Calculated properties

1. HfVO$_{4}$ (C2/m): r²SCAN+U shifted to the HSE06 gap threshold energy for direct absorption of 1 per micrometer 3.12 eV, theoretical E$_{onset}$ − E$_{g}$ 0.09 eV, threshold energy for direct absorption of 10 per micrometer 5.24 eV, direct-transition absorption coefficient α(589 nm) 0.00 per μm, maximum theoretical PV efficiency for a 0.5-micrometer-thick absorber (direct absorption only) 3.2 %
2. WMo$_{3}$Se$_{3}$Te$_{5}$ (P1), neutral missing Te atom (v$_{Te}$) (site 5 of 5), 24-atom supercell, elemental reference states: MS1 (remark: doubtful: it includes the strain energy of another functional's geometry) E$_{f}$ 2.67 eV